monoclinic AuKSeTe₂Zr (P2₁/m)
functional: r2SCAN+rVV10
energy above the convex hull: 24 meV atom⁻¹
cohesive energy (E_coh): 4.08 eV atom⁻¹
crystal density: 6.35 g/cm^3
E_form (SOC): -1.005 eV atom⁻¹

rhombohedral BiISr₂ (R-3m)
functional: r2SCAN+rVV10
calculated smallest direct band-gap energy Eg,dir: 1.42 eV
calculated band gap in the presence of spin-orbit coupling: 0.78 eV

SrIrZn2 (R3m)
functional: SevenNet-l3i5 (machine-learned potential)
volume: 22.6 Å3/atom

monoclinic AuY₂Zn₂ (C2/m)
functional: r²SCAN
closest Zn–Zn contact distance: 2.51 Å
distance between the nearest gold and zinc atoms: 2.60 Å
distance between the nearest yttrium and zinc atoms: 2.96 Å
distance between the nearest yttrium and gold atoms: 3.02 Å

trigonal Ta₃V₂W₄ (P-3m1)
functional: r²SCAN
free-carrier plasma energy without interband screening: 6.35 eV
smallest eigenvalue of the unscreened plasma frequency tensor: 5.81 eV
lowest bulk plasmon energy: 23.50 eV
−ε1/ε2 at 633 nm: 0.06
percentage of solar radiation absorbed by an opaque slab: 35 %
visible transmittance T_vis at a film thickness of 10 nm: 19 %

rhombohedral Hg₂Mg₂SeTe₃ (R3m)
functional: MACE-MPA-0 (machine-learned potential)
frequency of the lowest Γ-point optical mode (negative values denote imaginary frequencies): 20.37 cm-1

cubic MgNZr₃ (Pm-3m)
functional: LAK
volume: 19.0 Å3/atom

hexagonal HfTiZn₆ (P-6m2)
functional: r²SCAN
ρ × λ (worst axis): 14.7 ×10⁻¹⁶ Ω m²

orthorhombic AlAs₄Ga₅P₂ (Pmm2)
functional: r²SCAN
maximum distance from Ga to its first-shell neighbors: 2.445 Å

Au5Ni4 (C2/m), spins ferromagnetic
functional: GGA-PBEsol
near-Fermi-level density of states (DOS, window half-width ≈ 0.4 eV): 1.400 states/eV per atom
largest on-site spin moment: 0.291 Bohr magnetons

rhombohedral Ge₂H₂S₃ (R-3), (0001) in-plane biaxial strain of -1.5%
functional: HSE06+D3
lattice parameter along the a axis: 9.701 Å
lattice parameter c: 22.02 Å
crystal density: 2.703 g/cm^3
mean nearest-neighbor separation: 1.819 Å
minimum distance from H to its nearest neighbors: 1.519 Å
maximum distance from H to its first-shell neighbors: 1.525 Å

monoclinic Ag₂Al₂Mg (C2/m)
functional: r²SCAN
stiffness coefficient c44: 38.7 GPa
stiffness coefficient c55: 17.2 GPa
stiffness coefficient c66: 48.0 GPa
stiffness coefficient c15: 25.9 GPa
stiffness coefficient c25: -0.2 GPa
stiffness coefficient c35: -11.4 GPa

monoclinic B₂Cu₂O₆Zn (P2₁/c)
functional: r2SCAN+U
energy above the convex hull: 42 meV atom⁻¹
crystal density: 4.67 g/cm^3

tetragonal GaN₃Sc₂ (I4/mmm), (001) in-plane biaxial strain of +1%
functional: DFT-LDA
calculated minimum direct energy gap: 0.407 eV

rhombohedral barium fluorogermanate (R-3m), Ga substitutional on Ge (Ga(Ge))
functional: r2SCAN with HSE06 band edges
remark: further charges may be stable
unpaired-spin count for q = 0: 1
unpaired-spin count for q = -1: 0.00

orthorhombic LiNaSc₂Te₄ (Cccm)
functional: r2SCAN+rVV10
bulk modulus: 42 GPa

Fm-3m Na₂Te(110)/I4/mmm KAgO(110) interface
functional: r2SCAN+rVV10
interfacial work of separation: 0.411 J/m²
shortest nearest-neighbour distance across the interface: 2.44 Å
dipole-induced potential shift at the interface: 1.68 eV

rhombohedral CaCdSe₇Zn₅ (R3m)
functional: HSE
remark: doubtful: it includes the strain energy of another functional's geometry
formation energy per atom: -0.97 eV atom⁻¹

tetragonal Au₄Ta₃ (I4/mmm)
functional: r²SCAN
L* (CIELAB colour): 75
color coordinate a*: 2
yellowness (b*): 2
CIE 1976 a,b chroma: 3

tetragonal Ba₂CoO₆Ta (I4/mmm)
functional: r2SCAN+U
oxygen 2p occupation number per atom: 5.1
mean energy of the filled oxygen 2p states measured from the valence band edge: -1.97 eV

hexagonal La₃NaS₇Si (P6₃)
functional: r2SCAN shifted to the HSE06 gap
direct-transition absorption onset at α = 1 × 10⁴ cm⁻¹: 3.50 eV
calculated offset of the absorption onset above the band gap: 0.57 eV
direct-transition absorption onset at α = 10 × 10⁴ cm⁻¹: 3.78 eV
direct optical absorption coefficient α at λ = 589 nm: 0.00 per μm
maximum theoretical PV efficiency for a 0.5-micrometer-thick absorber (direct absorption only): 1.9 %

monoclinic MgO₆PtY₂ (P2₁/c)
functional: r²SCAN
energy above the convex hull: 20 meV atom⁻¹
cohesive energy (E_coh): 6.05 eV atom⁻¹
crystal density: 7.13 g/cm^3
E_form (SOC): -2.787 eV atom⁻¹

Sc2PdAg (P4/mmm)
functional: MACE-MPA-0 (machine-learned potential)
bulk modulus: 79 GPa

orthorhombic HfIr₂Mn (Pmmm)
functional: r²SCAN
ρ × λ (worst axis): 29.6 ×10⁻¹⁶ Ω m²

orthorhombic CaPtSb (Pnma), (201) face
functional: r2SCAN+rVV10
specific surface energy: 1.07 J/m²

rhombohedral Cs₄Ge₃Se₉Sr (R3)
functional: r2SCAN+rVV10
energy above the convex hull: 0.0 meV atom⁻¹
cohesive energy (E_coh): 3.56 eV atom⁻¹
crystal density: 4.61 g/cm^3

monoclinic B₂Ni₃Pt₂ (C2/m)
functional: r²SCAN
modulus of rigidity (G): 72.0 GPa
Young's modulus (Y): 197 GPa
Poisson's coefficient ν: 0.37
crystal density: 13.3 g/cm^3
K: 246 GPa
elastic anisotropy (universal index): 1.6

quartz-type germanium oxide, (10-11) face, 13.8-Å-thick slab
functional: HSE
E_vac − E_VBM: 8.68 eV

cubic lithium hexahydridoplatinate(IV) (Fm-3m), Mg substitutional on Li (Mg(Li)), in equilibrium with the competing phases the host would decompose into
functional: r2SCAN with HSE06 band edges
midgap formation energy: -0.76 eV

tetragonal AgCaO₂ (P4/mmm)
functional: BLYP
near-Fermi-level density of states (DOS, window half-width ≈ 0.2 eV): 0.338 states/eV per atom
average Fermi velocity: 5.501 10⁵ m/s

monoclinic Cd₂MgSe₂Te₂Zn (Cm)
functional: DD-RSH-CAM
calculated energy band gap: 2.13 eV

Ni8GaAs2 (Immm), (123) surface, no spin
functional: GGA-PBEsol
E_vac − EF: 4.90 eV